## Mg₃Y₃AgSi₂ in P6̄2m, No. 189
PBEsol results
cell volume V: 191.5 Å³
number of formula units Z: 1
volume per atom: 21.27 Å³